DFT results

Mg3HgF8 (Pmmm) was studied in SevenNet-l3i5+D3(BJ) (machine-learned potential), where its unit cell volume (12 atoms) equals 152.8 Å³ and its volume per atom equals 12.74 Å³.
Ta2AsP (Imm2) was studied in DFT (PBE), where its volume of the conventional unit cell equals 134.2 Å³ and its number of formula units Z equals 2.
Within PBE+D3(BJ), HgZnSe2 (P3m1) is found to have a unit cell volume of 103.8 Å³ and a number of formula units Z of 1.
Within PET-MAD-S 1.6 (machine-learned potential), BaInGa3 (I-4m2) is found to have a volume of the conventional unit cell (Z = 2) of 241.8 Å³.
Y2In3BP6 (Cm) was studied in PET-OMat-S (machine-learned potential), where its cell volume equals 577.1 Å³ and its number of formula units Z equals 2.
Within r2SCAN+rVV10, RuAsTe (P21/c) is found to have a unit-cell volume of 236.5 Å³, a number of formula units Z of 4 and a volume per atom of 19.71 Å³.
CaLaAlGaSi2 (C2/m) was studied in r2SCAN meta-GGA, where its conventional cell volume equals 538.3 Å³ and its number of formula units Z equals 4.
Cd2HgZnS4 (R3m) was studied in DFT (PBEsol), where its unit cell volume (hexagonal axes) equals 562.3 Å³ and its number of atoms in the cell equals 24.
Within r2SCAN meta-GGA, TiWAl6 (C2/m) is found to have a volume of the conventional unit cell of 241.7 Å³, a number of atoms in the cell of 16 and a volume per atom of 15.11 Å³.
Ti2HgI2Br2 (C2/m) was studied in HSE06 hybrid DFT (remark: doubtful: it relaxed to a cell whose proportions differ from the given one's by over 8%), where its volume of the unit cell (14 atoms) equals 473.5 Å³.
Within DFT (PBEsol), Pt3Ge (Imma) is found to have a volume of the conventional unit cell of 241.1 Å³, a number of formula units Z of 4 and a volume per atom of 15.07 Å³.
SiO2 (C2) was studied in DFT (PBEsol), where its conventional cell volume (Z = 8) equals 412.7 Å³.
C20H16Cl4Cu4N4 (P-1) was studied in r2SCAN+D3(BJ), where its unit-cell volume (Z = 1) equals 534.4 Å³.
GeSSe (I212121) was studied in r2SCAN meta-GGA, where its volume of the unit cell (12 atoms) equals 313.8 Å³ and its volume per atom equals 26.15 Å³.
Within DFT (PBEsol), SnGe3Te4 (Cm) is found to have a unit-cell volume of 436.3 Å³ and a number of formula units Z of 2.
Within r2SCAN meta-GGA, VCu4 (C2/m) (remark: not the ground state) is found to have a unit cell volume of 120.9 Å³ and a number of atoms in the cell of 10.